Formula  Symmetry  Case  Functional  Remark  Result
CdGaPS  R3m  F_S center  r²SCAN with HSE06 band edges  further charges may be stable  0–0 transition energy for hole capture starting from charge state -1 1.41 eV; relaxation energy for hole capture in charge state -1 0.41 eV; average phonon energy for hole capture in charge state -1 24 meV; lower limit on the Huang–Rhys factor for hole capture by a center of charge -1 17.4; classical barrier for nonradiative hole capture in charge state -1 0.60 eV; photoluminescence peak energy for radiative recombination of a valence-band hole with the defect in charge state -1 1.00 eV
TiPdPt₄  Cmmm  -  DFT-r2SCAN  -  free-carrier plasma energy without interband screening 4.74 eV; smallest principal value of unscreened ħω_p 3.61 eV; solar-weighted absorptance of an optically thick sample 34 %; visible light transmittance of a 10 nm film 10 %; spectral width of the hyperbolic regime 0.00 eV; absorptive part ε2 of the interband dielectric function averaged from 800 to 2500 nm 47
Ca₄Bi₃SbSe₈F₄  I4mm  -  rev-vdW-DF2  -  ΔEf -1.8 eV atom⁻¹
V4Ga5Al  P4/m  -  DFT-r2SCAN  -  density of states at the Fermi level 0.47 per eV per atom
GdRhIn₂  Cmcm  -  DFT-r2SCAN  -  Gd 5d orbital occupancy per atom 2.1; barycentre of the filled part of the Gd 5d band referenced to the Fermi energy -2.48 eV; Gd 4f orbital occupancy per atom 7.1; barycentre of the filled part of the Gd 4f band referenced to the Fermi energy -5.61 eV; Rh 4d orbital occupancy per atom 8.4; barycentre of the filled part of the Rh 4d band referenced to the Fermi energy -2.30 eV
NaErSe₂  R-3m  -  DFT-r2SCAN  -  C11 100 GPa; C12 24.9 GPa; C13 22.1 GPa; C33 64.0 GPa; C44 25.0 GPa; C14 5.4 GPa
ZrTi₂Al₂  P4/mbm  -  DFT-r2SCAN  -  average Bader charge of Zr 0.70 e; average Bader charge of Ti 0.82 e; average Bader charge of Al -1.17 e
orthorhombic copper(II) tantalate  Pmmm  -  DFT-r2SCAN  -  Cu a-axis RMS displacement at 298 K 0.068 Å; rms vibrational amplitude of Cu in the b direction at 298 K 0.067 Å; root-mean-square displacement of copper along the c axis at 298 K 0.073 Å; Ta a-axis RMS displacement at 298 K 0.064 Å; rms vibrational amplitude of Ta in the b direction at 298 K 0.063 Å; root-mean-square displacement of tantalum along the c axis at 298 K 0.065 Å
CsNa₂BiF₆  R3  -  DFT-PBEsol  -  ΔEf -2.6 eV atom⁻¹
In2CrF6  P-1  -  r²SCAN+U  -  me* at 9° from [111] 0.63 m0; me* at 8° from [10−1] 1.6 m0; me* at 20° from the (010) plane normal 4.7 m0
La2YAlN  P4/mmm  -  r²SCAN+rVV10  -  shear modulus μ 50.9 GPa; tensile modulus 125 GPa; Poisson's ratio σ 0.23; volumetric mass density 5.47 g/cm3; bulk modulus under hydrostatic loading 77.0 GPa; universal elastic anisotropy index 0.22
Sb₂Se₂Te  R3m  shear strain of +1.5% between the [11-20] and [1-100] directions  PET-OMat-S+D3(BJ) (machine-learned potential)  -  energy relative to the unstrained structure 0.507 meV/atom; shear stress τ 0.378 GPa
NaLiGe₂Cl₆  R3  -  r²SCAN+SOC  -  SOC-induced valence-band spin splitting 0.00 meV; k-linear spin-splitting coefficient of the valence band 0.06 eV Å; magnitude of the conduction-band spin splitting 8 meV; conduction-band spin-splitting coefficient α 0.14 eV Å
BeAl2SiN4  I-4  temperature: 300, grain: 20  DFT-r2SCAN  -  lattice thermal conductivity along the most conductive direction at 300 K (BTE, r2SCAN) 135.05 W/m-K; κL (avg., isotopically pure, 300 K, r2SCAN-BTE) 132.44 W/m-K; proportion of heat-carrying phonon scattering due to four-phonon interactions in an r2SCAN BTE calculation at 300 K 2.0 %; mean free path above which phonons carry half of the heat at 300 K (Boltzmann transport, r²SCAN) 177.2 nm; phononic thermal conductivity κph parallel to the crystallographic a axis at 300 K from the BTE at the r2SCAN level 135.05 W/m-K; component of the lattice thermal conductivity tensor along b at 300 K (DFT-r2SCAN, BTE) 135.05 W/m-K
Y3Ag3HfTe8  R-3m  -  r²SCAN shifted to the HSE06 gap+SOC  -  theoretical excess of the optical onset over the energy gap 0.51 eV; direct absorption onset at α = 10 μm⁻¹ 2.04 eV; linear absorption coefficient (direct transitions, 589 nm) 15 per μm; ideal solar cell efficiency for a 0.5 μm thick absorber with direct absorption only 17.7 %
Rh2Au3Zn4  P-3m1  -  DFT-r2SCAN  -  electric field gradient Vzz at Rh -1.03 ×10²¹ V/m²; ηQ(Rh) 0.00